Computed values

We ran rev-vdW-DF2 on SiC (space group P-6m2) (-1% biaxial strain in the (0001) plane) and found that its strain normal to the (0001) plane is 0.203 %.
When ordered Cd₀.₅Mg₀.₅Te (space group P3m1) (+1.6% (0001) biaxial strain) is calculated with PBEsol, the strain normal to the (0001) plane is -1.347 %.